{"compound": "Rb₃Cu₂Cl₇", "space_group": "Ccce", "method": "HSE06 hybrid DFT", "cell volume V [Å³]": 1358, "number of formula units Z": 4}
{"compound": "Tl2CuBeF6", "space_group": "P-1", "method": "r2SCAN meta-GGA", "unit-cell volume (Z = 2) [Å³]": 308.8, "volume per atom [Å³]": 15.44}
{"compound": "hcp iron", "method": "MACE-MPA-0 (machine-learned potential)", "unit cell volume (2 atoms) [Å³]": 20.11}
{"compound": "SrAg₂", "space_group": "Imma", "method": "DFT (PBE)", "unit cell volume (12 atoms) [Å³]": 316.2}
{"compound": "Sr2Fe3O5", "space_group": "Cmmm", "method": "HSE06 hybrid DFT", "cell volume [Å³]": 281.1, "number of formula units Z": 2}
{"compound": "Ti₂Ni", "space_group": "I4/mcm", "method": "HSE06 hybrid DFT", "cell volume V [Å³]": 175.4, "number of atoms in the cell": 12}
{"compound": "NbNiRhPt", "space_group": "I4̄m2", "method": "r2SCAN meta-GGA", "unit cell volume [Å³]": 113.6, "number of formula units Z": 2}
{"compound": "NiPdAl₂Si₂", "space_group": "P4̄m2", "method": "r2SCAN meta-GGA", "cell volume V [Å³]": 89.46, "number of atoms in the cell": 6}
{"compound": "Ti₂NbN₃", "space_group": "Immm", "method": "r2SCAN meta-GGA", "volume of the unit cell [Å³]": 118.9, "number of atoms in the cell": 12}
{"compound": "AgCu₈", "space_group": "I4/mmm", "method": "EAM (force field)", "cell volume V [Å³]": 227.0, "number of formula units Z": 2}
{"compound": "Au₆InSn", "space_group": "Pmmm", "method": "PET-MAD-S 1.6 (machine-learned potential)", "cell volume V (8 atoms) [Å³]": 154.4}
{"compound": "Cu₂NiSn", "space_group": "Fm3̄m", "method": "optB88-vdW", "unit cell volume [Å³]": 224.3, "number of formula units Z": 4, "volume per atom [Å³]": 14.02}
{"compound": "zinc telluride (ZnTe)", "space_group": "I4/m", "method": "HSE06 hybrid DFT", "cell volume (Z = 8) [Å³]": 552.6}
{"compound": "RhAl₄", "space_group": "C2/c", "method": "r2SCAN meta-GGA", "volume of the unit cell [Å³]": 956.4, "number of formula units Z": 12, "volume per atom [Å³]": 15.94}
{"compound": "AlNb₂GaSb₂", "space_group": "P4̄m2", "method": "mBEEF", "unit-cell volume [Å³]": 113.0, "number of formula units Z": 1}
{"compound": "Ag3GaAl3", "space_group": "P63/m", "method": "r2SCAN meta-GGA", "conventional cell volume (Z = 2) [Å³]": 233.2}
{"compound": "α-boron suboxide", "method": "vdW-DF2", "cell volume V (hexagonal axes, Z = 6) [Å³]": 314.6}
{"compound": "MoNbAl₂", "space_group": "P4/mmm", "method": "DFT-LDA", "cell volume V [Å³]": 61.29, "number of formula units Z": 1}
{"compound": "CoF2", "space_group": "Pbcn", "method": "r2SCAN+U", "unit cell volume (Z = 4) [Å³]": 138.6}
{"compound": "Ir₂CoGa", "space_group": "P4/mmm", "method": "r2SCAN meta-GGA", "remark": "not the ground state; doubtful", "cell volume [Å³]": 54.14, "number of formula units Z": 1, "volume per atom [Å³]": 13.53}
{"compound": "Mg5Zn6Al", "space_group": "Immm", "method": "r2SCAN meta-GGA", "cell volume V [Å³]": 408.2, "number of formula units Z": 2}
{"compound": "MgZnO₂", "space_group": "P4̄m2", "method": "SevenNet-l3i5+D3(BJ) (machine-learned potential)", "cell volume [Å³]": 96.32, "number of formula units Z": 2}
{"compound": "RhSn₂", "space_group": "I4/mcm", "method": "r2SCAN meta-GGA", "unit cell volume [Å³]": 236.2, "number of formula units Z": 4, "volume per atom [Å³]": 19.68}
{"compound": "Hf2TaV3C4", "space_group": "C2", "method": "PET-MAD-S 1.6 (machine-learned potential)", "unit cell volume (Z = 2) [Å³]": 248.9}
{"compound": "LiLaCo₂₆Ni₁₄Al₄B₁₂", "space_group": "R3m", "method": "r2SCAN meta-GGA", "volume of the unit cell (hexagonal axes) [Å³]": 1731, "number of atoms in the cell": 174}
{"compound": "PrNi2Bi2", "space_group": "P4/nmm", "method": "r2SCAN meta-GGA", "unit cell volume [Å³]": 217.6, "number of atoms in the cell": 10}
{"compound": "Cu6Sn", "space_group": "R-3m", "method": "DFT-LDA", "conventional cell volume (hexagonal axes, Z = 3) [Å³]": 263.5, "volume per atom [Å³]": 12.55}
{"compound": "W2As3", "space_group": "C2/m", "method": "DFT (PBEsol)", "conventional cell volume (20 atoms) [Å³]": 342.0}
{"compound": "Ta6Ag3Au", "space_group": "Amm2", "method": "SOGGA", "cell volume [Å³]": 340.5, "number of atoms in the cell": 20}
{"compound": "karelianite (vanadium(III) oxide)", "method": "HSE06 hybrid DFT", "unit-cell volume (hexagonal axes, 30 atoms) [Å³]": 301.8, "volume per atom [Å³]": 10.06}
{"compound": "InGaPSb", "space_group": "R3m", "method": "r2SCAN meta-GGA", "unit cell volume (hexagonal axes) [Å³]": 326.7, "number of formula units Z": 3}
{"compound": "NaFeP", "space_group": "P4/nmm", "method": "DFT (PBEsol)", "volume of the unit cell [Å³]": 94.25, "number of formula units Z": 2, "volume per atom [Å³]": 15.71}